Ir2Mn5Mo (Amm2, no. 38) was studied in MACE-MPA-0 (machine-learned potential), where its volume of the conventional unit cell equals 203.9 Å³ and its number of atoms in the cell equals 16.
2H-VS2 was studied in PBE+D3(BJ), where its cell volume V (6 atoms) equals 99.05 Å³.